DFT results

formula; space group; method; result
Ti2FeIrSb2; R3m; r2SCAN; "Sb 5s orbital occupancy per atom 1.6; Sb 5s-band center vs. E_F (occupied states) -10.28 eV; Sb 5p orbital occupancy per atom 3.7; Sb 5p-band center vs. E_F (occupied states) -3.76 eV"
tetragonal Rh₉CrMo₂; P4/mmm, tetragonal; r2SCAN; "Mo 4d orbital occupancy per atom 5.0; Mo 4d-band center vs. E_F (occupied states) -3.41 eV; Cr 3d orbital occupancy per atom 4.8; Cr 3d-band center vs. E_F (occupied states) -1.99 eV; Rh 4d orbital occupancy per atom 8.2; Rh 4d-band center vs. E_F (occupied states) -3.18 eV"
cubic ZrBaO₃; Pm3̄m, cubic; r2SCAN; "Ba 5p orbital occupancy per atom 5.9; Ba 5p-band center vs. VBM (occupied states) -10.63 eV; Zr 4d orbital occupancy per atom 1.8; Zr 4d-band center vs. VBM (occupied states) -2.70 eV; O 2p orbital occupancy per atom 5.1; O 2p-band center vs. VBM (occupied states) -1.66 eV"
monoclinic TaSe₂; C2/m, monoclinic; r2SCAN+rVV10; "Ta 5d orbital occupancy per atom 3.9; Se 4p orbital occupancy per atom 4.3; Se 4p-band center vs. E_F (occupied states) -3.56 eV"
rhombohedral Cr₃V₃As₂; R32, rhombohedral; r2SCAN; "As 4p orbital occupancy per atom 3.7; As 4p-band center vs. E_F (occupied states) -5.56 eV"
hexagonal ScYCTe; P6₃mc, hexagonal; r2SCAN; "Te 5p orbital occupancy per atom 4.6; Te 5p-band center vs. E_F (occupied states) -3.22 eV"
rhombohedral Ni₇Co₂La₃; R3̄m, rhombohedral; r2SCAN; "Ni 3d orbital occupancy per atom 8.8; Ni 3d-band center vs. E_F (occupied states) -1.97 eV"
tetragonal ZnPt₂Pd; P4/mmm, tetragonal; r2SCAN; "Pd 4d orbital occupancy per atom 9.3; Pd 4d-band center vs. E_F (occupied states) -3.03 eV; Pt 5d orbital occupancy per atom 9.1; Pt 5d-band center vs. E_F (occupied states) -3.15 eV; Zn 3d orbital occupancy per atom 10; Zn 3d-band center vs. E_F (occupied states) -7.15 eV"
RbK5Cl6; C2/m; r2SCAN+rVV10; "Rb 4p orbital occupancy per atom 6.0; Rb 4p-band center vs. VBM (occupied states) -8.07 eV; K 3p orbital occupancy per atom 6.0; K 3p-band center vs. VBM (occupied states) -10.83 eV; Cl 3p orbital occupancy per atom 5.8; Cl 3p-band center vs. VBM (occupied states) -0.42 eV"
monoclinic SnF₂; Cc, monoclinic; r2SCAN+rVV10; "Sn 5s orbital occupancy per atom 1.7; Sn 5s-band center vs. VBM (occupied states) -3.58 eV; Sn 5p orbital occupancy per atom 0.9; Sn 5p-band center vs. VBM (occupied states) -3.87 eV; F 2p orbital occupancy per atom 5.6; F 2p-band center vs. VBM (occupied states) -4.50 eV"
La2Au5Zn3; Ibam; r2SCAN; "La 5d orbital occupancy per atom 2.3; La 5d-band center vs. E_F (occupied states) -2.73 eV; La 4f orbital occupancy per atom 0.2; La 4f-band center vs. E_F (occupied states) -2.16 eV; Au 5d orbital occupancy per atom 9.7; Au 5d-band center vs. E_F (occupied states) -4.85 eV"
hexagonal ZnV₄GeN₂; P6̄m2, hexagonal; r2SCAN; "V 3d orbital occupancy per atom 3.8; V 3d-band center vs. E_F (occupied states) -2.59 eV; Zn 3d orbital occupancy per atom 10; Zn 3d-band center vs. E_F (occupied states) -7.17 eV; Ge 4s orbital occupancy per atom 1.4; Ge 4s-band center vs. E_F (occupied states) -9.29 eV"